PET-OMAD-S (machine-learned potential) gives the indium gallium oxide InGa3O6 (space group R3) a conventional cell volume (hexagonal axes) of 312.7 Å³ and a number of formula units Z of 3. r2SCAN meta-GGA gives B6InSb7 (space group R3) a conventional cell volume (hexagonal axes) of 841.3 Å³ and a number of formula units Z of 3. DFT-LDA predicts that AuLi4 intermetallic (space group I4/m) has a volume of the unit cell (10 atoms) of 144.8 Å³. r2SCAN meta-GGA predicts that CoSn intermetallic (space group R-3m) has a unit-cell volume (hexagonal axes) of 704.9 Å³, a number of formula units Z of 18 and a volume per atom of 19.58 Å³. rVV10 predicts that C6H14N4O4Se2 (space group P-1) has a unit-cell volume of 316.3 Å³ and a number of formula units Z of 1. DFT (PBEsol) predicts that Ti3NbAl2 (space group P-3m1) has a unit cell volume (Z = 1) of 97.19 Å³. r²SCAN+rVV10 predicts that the lithium neptunium bromide Li2NpBr6 (space group P-31m) has a cell volume V of 253.3 Å³ and a number of formula units Z of 1. rVV10 predicts that ordered Zr0.5Ti0.5Se3 (space group Pm) has a volume of the unit cell of 189.4 Å³, a number of atoms in the cell of 8 and a volume per atom of 23.68 Å³.